{"formula": "MgCd₂SSe₂", "sg": "Imm2", "xc": "DFT-r2SCAN", "unit cell volume (12 atoms) [Å³]": 320.5}
{"formula": "Fe3Co4Si", "sg": "Im-3m", "xc": "DFT-r2SCAN", "cell volume (Z = 2) [Å³]": 180.0}
{"formula": "InGaTe2", "sg": "R-3m", "xc": "MS1", "unit cell volume (hexagonal axes) [Å³]": 326.5, "number of formula units Z": 3}
{"formula": "ScReO₅", "sg": "Pnma", "xc": "DFT-r2SCAN", "unit cell volume (Z = 4) [Å³]": 551.6, "volume per atom [Å³]": 19.70}
{"formula": "HfV₂N₃", "sg": "P3̄m1", "xc": "DFT-PBEsol", "cell volume V [Å³]": 56.61, "number of atoms in the cell": 6}
{"formula": "EuUO₃", "sg": "Pnma", "xc": "r2SCAN+U", "unit cell volume (20 atoms) [Å³]": 317.2, "volume per atom [Å³]": 15.86}
{"formula": "ScPd₄H₂", "sg": "I4/m", "xc": "DFT-r2SCAN", "unit cell volume [Å³]": 171.9, "number of atoms in the cell": 14}
{"formula": "CaPd3Al", "sg": "Cm", "xc": "DFT-r2SCAN", "unit cell volume [Å³]": 360.2, "number of atoms in the cell": 20, "volume per atom [Å³]": 18.01}
{"formula": "CaPb3OSe3", "sg": "P4/mmm", "xc": "r2SCAN+rVV10", "cell volume V (8 atoms) [Å³]": 208.2}
{"formula": "elpasolite K₂NaYF₆", "xc": "DFT-PBE", "conventional cell volume (Z = 4) [Å³]": 704.4}
{"formula": "CaNbO3", "sg": "R-3c", "xc": "TPSS", "unit cell volume (hexagonal axes) [Å³]": 376.1, "number of formula units Z": 6}
{"formula": "fcc Ru", "xc": "DFT-r2SCAN", "unit-cell volume (4 atoms) [Å³]": 54.23}
{"formula": "ordered Cd₀.₂Zn₀.₈S", "sg": "I4̄m2", "xc": "Stillinger-Weber (force field)", "unit cell volume [Å³]": 414.4, "number of atoms in the cell": 20, "volume per atom [Å³]": 20.72}
{"formula": "Cs2GeO3", "sg": "C2/m", "xc": "r2SCAN+rVV10", "volume of the conventional unit cell (Z = 4) [Å³]": 518.9}
{"formula": "NpSe", "sg": "Fm-3m", "xc": "PET-OMat-S (machine-learned potential)", "cell volume V [Å³]": 196.1, "number of atoms in the cell": 8}
{"formula": "hexagonal Sb₂Te", "sg": "P3̄m1", "xc": "DFT (LDA)", "volume of the conventional unit cell (Z = 3) [Å³]": 277.5}